Computed values

Na$_{2}$CaNb$_{4}$O$_{8}$ (P2/c, no. 13) by HSE06 hybrid DFT → volume of the unit cell (30 atoms) 347.7 Å³
BaYbMg$_{4}$Bi$_{4}$ (C2/m, no. 12) by SevenNet-0 (machine-learned potential) → unit cell volume (Z = 2) 660.1 Å³
OsWRe$_{2}$O$_{12}$ (R-3m, no. 166) by r2SCAN meta-GGA → cell volume V (hexagonal axes, Z = 3) 635.5 Å³
FeNi$_{6}$ (I4/mmm, no. 139) by r2SCAN meta-GGA → unit-cell volume 149.8 Å³, number of formula units Z 2
Y2LuScO6 (P-6m2) by SCAN → unit cell volume 139.7 Å³, number of formula units Z 1, volume per atom 13.97 Å³
Mn3NiN (P4/mmm) by r2SCAN meta-GGA → unit cell volume 59.10 Å³, number of atoms in the cell 5
Heusler Ru$_{2}$MnGa (Fm-3m, no. 225) by r2SCAN meta-GGA → cell volume V 212.6 Å³, number of formula units Z 4
Sn3CGe2 (P3m1) by GGA-PBE → volume of the conventional unit cell 151.7 Å³, number of formula units Z 1, volume per atom 25.28 Å³
C12H8AgN5O3 (#5) by rVV10 → cell volume V (Z = 2) 627.0 Å³
Eu$_{2}$SiN$_{2}$O$_{2}$ (P-3m1, no. 164) by GGA-PBEsol → unit-cell volume (Z = 1) 109.5 Å³
NbAs (I41md) by HSE06 hybrid DFT → cell volume (Z = 4) 138.0 Å³
pyrite-type MgTe$_{2}$ by r2SCAN meta-GGA → unit cell volume 354.7 Å³, number of atoms in the cell 12, volume per atom 29.56 Å³
BaCu$_{2}$O$_{2}$ (I4$_{1}$/amd, no. 141) by r2SCAN+U → conventional cell volume 328.8 Å³, number of formula units Z 4
Y$_{2}$SiS (I4$_{1}$/amd, no. 141) by r2SCAN+rVV10 → unit cell volume (16 atoms) 368.8 Å³
C$_{7}$H$_{6}$N$_{2}$O$_{3}$ (P2$_{1}$/c, no. 14) by r2SCAN+rVV10 → unit cell volume (72 atoms) 691.9 Å³
Mg$_{3}$ZnTeSe$_{3}$ (P3m1, no. 156) by r2SCAN+rVV10 → unit-cell volume 213.4 Å³, number of atoms in the cell 8
ScAg$_{4}$ (I4/m, no. 87) by r2SCAN meta-GGA → unit-cell volume 177.4 Å³, number of atoms in the cell 10
ErBiS$_{3}$ (Pnma, no. 62) by r2SCAN+rVV10 → cell volume V (20 atoms) 487.6 Å³
cubic BaTiO3 (Pm-3m) by DFT-LDA → unit cell volume 61.14 Å³, number of formula units Z 1
FeSi$_{2}$ (Cmce, no. 64) by r2SCAN meta-GGA → unit-cell volume 586.4 Å³, number of formula units Z 16
PdNiGe$_{2}$ (P2$_{1}$/m, no. 11) by PET-MAD-S 1.6 (machine-learned potential) → cell volume (Z = 2) 118.2 Å³
Pb3SSeTe (P3m1) by MACE-MPA-0 (machine-learned potential) → unit cell volume (Z = 1) 185.3 Å³
Ti$_{2}$In (Cmcm, no. 63) by GGA-PBEsol → cell volume 214.9 Å³, number of formula units Z 4, volume per atom 17.91 Å³
C$_{4}$H$_{10}$F$_{4}$SiS$_{2}$ (P2$_{1}$/c, no. 14) by r2SCAN+rVV10+SOC → volume of the conventional unit cell (Z = 4) 817.1 Å³
ScRhCuZn (I-4m2) by r2SCAN meta-GGA → conventional cell volume 117.0 Å³, number of atoms in the cell 8
In$_{8}$Al$_{2}$P$_{8}$BiSb (Pm, no. 6) by r2SCAN meta-GGA → unit cell volume 532.2 Å³, number of formula units Z 1, volume per atom 26.61 Å³
KYIn$_{2}$Cl$_{6}$ (R3, no. 146) by GGA-PBEsol → unit cell volume (hexagonal axes, 30 atoms) 962.4 Å³, volume per atom 32.08 Å³
SbOCl2Br (C2/m) by rVV10 → unit cell volume (20 atoms) 481.4 Å³
GaNbF6 (Fm-3m) by GGA-PBEsol → volume of the conventional unit cell (32 atoms) 717.0 Å³
Co$_{7}$Pt (P-6m2, no. 187) by GGA-PBE → volume of the conventional unit cell (8 atoms) 92.64 Å³
Al$_{2}$TiO$_{5}$ (Cm, no. 8) by r2SCAN meta-GGA → volume of the unit cell 157.0 Å³, number of atoms in the cell 16
SnS (Ama2, no. 40) by r2SCAN+rVV10 → unit cell volume (Z = 4) 195.3 Å³, volume per atom 24.41 Å³